compound & symmetry & theory & result \\
\hline
Hf$_{3}$GeO$_{8}$ & #215 & r²SCAN & dν/dP of the highest-wavenumber mode 3.3 cm-1/GPa; −∂ln ν/∂ln V for the topmost phonon mode 1.08; γ$_{min}$ for phonon modes with ω ≥ 50 cm-1 -0.68; B$_{0}$ 249 GPa \\
PrRhSn & #189 & r²SCAN & dν/dP of the highest-wavenumber mode 3.8 cm-1/GPa; −∂ln ν/∂ln V for the topmost phonon mode 2.09; γ$_{min}$ for phonon modes with ω ≥ 50 cm-1 1.4; B$_{0}$ 105 GPa \\
Pb7SnTe8 & Fm-3m & r2SCAN+rVV10 & dν/dP of the highest-wavenumber mode 3.4 cm-1/GPa; −∂ln ν/∂ln V for the topmost phonon mode 1.40; γ$_{min}$ for phonon modes with ω ≥ 50 cm-1 1.2; B$_{0}$ 45 GPa \\
Si2SeS3 & Cm & r2SCAN+rVV10 & dν/dP of the highest-wavenumber mode 4.0 cm-1/GPa; −∂ln ν/∂ln V for the topmost phonon mode 0.08; γ$_{min}$ for phonon modes with ω ≥ 50 cm-1 -0.12; B$_{0}$ 12 GPa \\
CaNiSi$_{2}$ & #63 & r²SCAN & dν/dP of the highest-wavenumber mode 6.2 cm-1/GPa; −∂ln ν/∂ln V for the topmost phonon mode 1.44; γ$_{min}$ for phonon modes with ω ≥ 50 cm-1 0.9; B$_{0}$ 100 GPa \\
Ba(OH)$_{2}$·H$_{2}$O & #26 & r2SCAN+rVV10 & dν/dP of the highest-wavenumber mode 4.7 cm-1/GPa; −∂ln ν/∂ln V for the topmost phonon mode 0.05; B$_{0}$ 39 GPa \\
ScFe$_{4}$P$_{2}$ & #136 & r²SCAN & dν/dP of the highest-wavenumber mode 4.0 cm-1/GPa; −∂ln ν/∂ln V for the topmost phonon mode 1.22; B$_{0}$ 129 GPa \\